First-principles data

PBEsol predicts that TiAu2Ga [P4/mmm, tetragonal] has a cell volume V (4 atoms) of 66.15 Å³.

HSE06 predicts that HfAgGa2 [P4/mmm, tetragonal] has a cell volume V (Z = 1) of 69.59 Å³ and a volume per atom of 17.40 Å³.